Calculated properties

Formula, Symmetry, Theory, Result
Na2CoV2O4F6·2H2O, P21/c, r2SCAN+U, unit cell volume 440.6 Å³; number of atoms in the cell 42
CsCl-type RuHf, -, PET-MAD-S 1.6 (machine-learned potential), unit cell volume 33.98 Å³; number of formula units Z 1
RuCoCuAl3, Amm2, PBE, unit cell volume (12 atoms) 154.2 Å³; volume per atom 12.85 Å³
C6H8Br2HgN2, P-1, r2SCAN+rVV10, unit cell volume 466.3 Å³; number of formula units Z 2; volume per atom 12.27 Å³